Computed values

At the HSE level, the (Nb(Hf) + N(O)) complex in monoclinic HfO2 (remark: N_O–Nb_Hf(+6) may not be converged; the host may rearrange around N_O(+6); N_O(+6) may not be converged) shows a binding energy (positive if they attract) (Fermi level at the host's own trapped hole's level) of -0.98 eV. According to HSE, the (H(i) + H(i)) complex in fluorite CaF2 has a binding energy (positive if they attract) (H_i(+1) + H_i(+1) → H_i–H_i(+2)) of -0.45 eV, a binding energy (positive if they attract) (H_i(-1) + H_i(+1) → H_i–H_i(0)) of 3.74 eV and a binding energy (positive if they attract) (H_i(-1) + H_i(-1) → H_i–H_i(-2)) of -0.15 eV. At the HSE level, the (Ge(Zr) + C(O)) complex in monoclinic ZrO2 (remark: the host may rearrange around C_O–Ge_Zr(+6); C_O–Ge_Zr(+6) may not be converged; C_O(+6) may not be converged) shows a binding energy (positive if they attract) (Fermi level at the host's own trapped hole's level) of 0.60 eV. According to HSE, the (Sn(Ga) + O(As)) complex in cubic GaAs (remark: the host may rearrange around O_As(-1)) has a binding energy (positive if they attract) (Fermi level at the conduction band's bottom) of 1.17 eV. At the HSE level, Be on Ga's site next to Zn on Ga's site in wurtzite GaN in P63mc shows a binding energy (positive if they attract) (Be_Ga(0) + Zn_Ga(-1) → Be_Ga–Zn_Ga(-1)) of 0.19 eV and a binding energy (positive if they attract) (Be_Ga(-1) + Zn_Ga(-1) → Be_Ga–Zn_Ga(-2)) of -0.45 eV. According to HSE, Be on C's site next to N on C's site in C in Fd-3m has a binding energy (positive if they attract) (Fermi level at the valence band's top) of 2.35 eV, a binding energy (positive if they attract) (Fermi level at mid-gap) of 4.29 eV, a binding energy (positive if they attract) (Fermi level at the conduction band's bottom) of 1.72 eV and a binding energy (positive if they attract) (between neutral defects) of 5.69 eV. At the HSE level, Si on Al's site next to a vacancy of La in rhombohedral LaAlO3 in R-3c (remark: the host may rearrange around Si_Al–v_La(0)) shows a binding energy (positive if they attract) (Si_Al(+1) + v_La(-1) → Si_Al–v_La(0)) of 0.21 eV. According to HSE, the (Zn(In) + Ti(In)) complex in bixbyite In2O3 has a binding energy (positive if they attract) (Fermi level at mid-gap) of 0.50 eV, a binding energy (positive if they attract) (Fermi level at the conduction band's bottom) of 0.50 eV and a binding energy (positive if they attract) (between neutral defects) of 2.29 eV.